CaMg2La in Fm-3m by PET-OMAD-S (machine-learned potential) -> volume of the conventional unit cell (Z = 4) 481.3 Å³
Cs<sub>3</sub>MgInSn<sub>3</sub> in Pnma by r2SCAN -> cell volume V (Z = 4) 1487 Å³, volume per atom 46.48 Å³
ordered Cs<sub>0.5</sub>Rb<sub>0.5</sub>I in P4/mmm by PBE+D3(BJ) -> unit cell volume 182.2 Å³, number of atoms in the cell 4, volume per atom 45.56 Å³
MoPt<sub>2</sub>Cu in P4/mmm by OFR2 -> volume of the unit cell 56.53 Å³, number of formula units Z 1
AsSb<sub>3</sub> in Cm by rVV10 -> unit cell volume 249.4 Å³, number of atoms in the cell 8
SnGe<sub>4</sub>S<sub>2</sub>Te<sub>3</sub> in R3m by PBEsol -> cell volume V (hexagonal axes) 728.2 Å³, number of formula units Z 3
Nd<sub>5</sub>Ir<sub>2</sub>Bi in I4/mcm by r2SCAN -> cell volume V 905.6 Å³, number of formula units Z 4
ScAl<sub>3</sub>N<sub>4</sub> in Amm2 by PBEsol -> unit cell volume 182.6 Å³, number of formula units Z 2
K<sub>2</sub>CdGeSe<sub>4</sub> in I-4 by r2SCAN+rVV10 -> cell volume V (Z = 2) 476.8 Å³, volume per atom 29.80 Å³
ScAl<sub>7</sub>C<sub>32</sub>N<sub>16</sub>H<sub>32</sub>Br<sub>24</sub> in C2 by r2SCAN+D4 -> volume of the unit cell 3483 Å³, number of atoms in the cell 224
Li2AgHF2 in P-3m1 by PBEsol -> conventional cell volume 59.82 Å³, number of atoms in the cell 6
TiTaNbC3 in I4mm by SevenNet-l3i5 (machine-learned potential) -> cell volume V (Z = 2) 132.2 Å³, volume per atom 11.02 Å³
Li<sub>2</sub>Ba<sub>2</sub>BiAs in P-6m2 by SCAN+rVV10 -> volume of the unit cell (6 atoms) 178.7 Å³, volume per atom 29.79 Å³
CaPdO3 in Cmcm by r2SCAN -> unit cell volume 224.2 Å³, number of atoms in the cell 20
Ba<sub>2</sub>Cu<sub>2</sub>Se<sub>3</sub> in C2/m by r2SCAN -> volume of the unit cell (28 atoms) 717.1 Å³
Cd<sub>4</sub>Cr<sub>6</sub>O<sub>13</sub> in I-43m by PBE+U -> cell volume V 753.0 Å³, number of formula units Z 2
perovskite LaInO<sub>3</sub> by PBE -> unit cell volume 289.4 Å³, number of atoms in the cell 20
ZrCrAl<sub>6</sub> in P4/mmm by PBEsol -> volume of the conventional unit cell 125.7 Å³, number of atoms in the cell 8
Tl<sub>2</sub>TaWO<sub>6</sub> in Imma by r2SCAN+U -> unit-cell volume (Z = 4) 597.6 Å³
TmSI in Pmmn by PBE -> conventional cell volume (Z = 2) 225.4 Å³, volume per atom 37.57 Å³
ThPd in Pnma by r2SCAN -> unit cell volume (8 atoms) 195.4 Å³
Li<sub>2</sub>Cu<sub>5</sub>S<sub>5</sub> in C2 by r2SCAN -> unit-cell volume (24 atoms) 376.8 Å³
AuGaO<sub>2</sub> in R-3m by PET-OMAD-S (machine-learned potential) -> unit-cell volume (hexagonal axes) 143.4 Å³, number of atoms in the cell 12
calcite-type ZnCO<sub>3</sub> by PBEsol -> volume of the conventional unit cell (hexagonal axes, 30 atoms) 279.4 Å³